DFT results

Q: What does r2SCAN give for Be3Al2Si6O18 [P6/mcc]?
A: The percentage of the positive CTE contribution offset by negative-Grüneisen modes at 300 K (r2SCAN) is 84 % and the mean linear thermal expansion coefficient at 300 K within the full quasi-harmonic approximation (r2SCAN) is 0.3 ppm/K.
Measurements on it find a linear thermal expansion coefficient of 1 10⁻⁶/K (beryl).

Task: estimate the r2SCAN result for triclinic Ni8GeSi7 [P-1].
Answer: percentage of the positive CTE contribution offset by negative-Grüneisen modes at 300 K (r2SCAN) 0.00 % and mean linear thermal expansion coefficient at 300 K within the full quasi-harmonic approximation (r2SCAN) 10.1 ppm/K

Q: What does r2SCAN give for orthorhombic YZr4N6 [Cmcm]?
A: The percentage of the positive CTE contribution offset by negative-Grüneisen modes at 300 K (r2SCAN) is 0.00 %, the mean linear thermal expansion coefficient at 300 K within the full quasi-harmonic approximation (r2SCAN) is 6.9 ppm/K and the average αK_T from 300 to 1000 K calculated with r²SCAN is 4.91 MPa/K.

Q: What does r2SCAN give for Ti5B6 [Cmmm]?
A: The percentage of the positive CTE contribution offset by negative-Grüneisen modes at 300 K (r2SCAN) is 0.00 % and the mean linear thermal expansion coefficient at 300 K within the full quasi-harmonic approximation (r2SCAN) is 5.9 ppm/K.

Q: What does r2SCAN give for monoclinic BaTi2O5 [C2]?
A: The percentage of the positive CTE contribution offset by negative-Grüneisen modes at 300 K (r2SCAN) is 1 %, the mean linear thermal expansion coefficient at 300 K within the full quasi-harmonic approximation (r2SCAN) is 10.7 ppm/K and the average αK_T from 300 to 1000 K calculated with r²SCAN is 4.17 MPa/K.

Task: estimate the r2SCAN result for monoclinic Hf2Cr2C3 [C2/m].
Answer: percentage of the positive CTE contribution offset by negative-Grüneisen modes at 300 K (r2SCAN) 0.00 % and mean linear thermal expansion coefficient at 300 K within the full quasi-harmonic approximation (r2SCAN) 6.1 ppm/K